| compound | symmetry | method | remark | result |
|---|---|---|---|---|
| monoclinic Zr2S3 (zirconium sulfide) | C2/m | WC | - | unit cell volume 396.1 Å³; number of atoms in the cell 20; volume per atom 19.81 Å³ |
| zinc-blende AlP | - | CHGNet 0.3.0 (machine-learned potential) | - | unit cell volume (8 atoms) 167.5 Å³ |
| Ga3AlBAs5 | R3m | DFT (LDA) | - | unit cell volume (hexagonal axes) 613.8 Å³; number of atoms in the cell 30 |
| cubic NaLi2Sb (sodium lithium antimonide) | Fm-3m | DFT-r2SCAN | - | unit cell volume 317.8 Å³; number of formula units Z 4; volume per atom 19.86 Å³ |
| Ir3NiSi2 | P-4m2 | DFT-PBEsol | - | unit cell volume (6 atoms) 84.37 Å³ |
| CTe2 | Cmce | HSE06+D3 | - | unit cell volume (Z = 4) 448.5 Å³; volume per atom 37.37 Å³ |
| monoclinic Rb2US3 (rubidium uranium sulfide) | C2/m | r²SCAN+rVV10 | - | unit cell volume 709.4 Å³; number of formula units Z 4; volume per atom 29.56 Å³ |
| Zr2PbSiO8 | I-4m2 | PET-MAD-S 1.6 (machine-learned potential) | - | unit cell volume 299.4 Å³; number of atoms in the cell 24 |
| trigonal MoNb2N3 (molybdenum niobium nitride) | P-3m1 | PET-MAD-S 1.6 (machine-learned potential) | doubtful: it relaxed to a cell whose proportions differ from the given one's by over 8% | unit cell volume 63.60 Å³; number of atoms in the cell 6; volume per atom 10.60 Å³ |
| monoclinic CoTeO4 | P2_1/c | DFT-r2SCAN | - | unit cell volume (12 atoms) 132.8 Å³ |
| trigonal Cd2Zn2SeSTe2 | P3m1 | DFT-PBEsol | - | unit cell volume 217.6 Å³; number of formula units Z 1 |
| orthorhombic intermetallic CaAuZn | Pnma | PET-OMAD-S (machine-learned potential) | - | unit cell volume 246.1 Å³; number of atoms in the cell 12 |
| orthorhombic intermetallic CuAl | Pmma | DFT-r2SCAN | - | unit cell volume (4 atoms) 51.80 Å³ |
| TaNb3As2P2 | Cm | DFT-PBEsol | - | unit cell volume 261.1 Å³; number of atoms in the cell 16 |
| rhombohedral intermetallic Fe2CoPt3Ni2 | R3m | DFT-PBE | - | unit cell volume (hexagonal axes, 24 atoms) 318.2 Å³; volume per atom 13.26 Å³ |
| tetragonal LaNiSn2Ge (lanthanum nickel tin germanide) | I4mm | HISS | - | unit cell volume (Z = 2) 217.6 Å³ |
| monoclinic CsPb4LaF12 (cesium lead lanthanum fluoride) | C2 | DFT-r2SCAN | - | unit cell volume 651.2 Å³; number of atoms in the cell 36 |
| LaBrI2 | P21/m | DFT-PBEsol | - | unit cell volume (Z = 2) 280.3 Å³ |
| Li3NbSe4 | Pna21 | r²SCAN+rVV10 | - | unit cell volume (Z = 4) 780.8 Å³ |
| orthorhombic Mg2IrH5 (magnesium iridium hydride) | Cmcm | r²SCAN+rVV10 | - | unit cell volume 286.4 Å³; number of formula units Z 4; volume per atom 8.950 Å³ |
| MgFeV2O7 | Cc | r²SCAN+U | - | unit cell volume (44 atoms) 593.6 Å³ |
| TlLaTe2 | Fm-3m | r²SCAN+rVV10 | - | unit cell volume 501.9 Å³; number of atoms in the cell 16; volume per atom 31.37 Å³ |
| trigonal Ga2AlN3 (gallium aluminum nitride) | P3m1 | DFT-r2SCAN | - | unit cell volume (6 atoms) 66.54 Å³ |
| monoclinic Ca2ZrSnPN3 | Pm | MACE-MPA-0 (machine-learned potential) | - | unit cell volume 125.5 Å³; number of formula units Z 1 |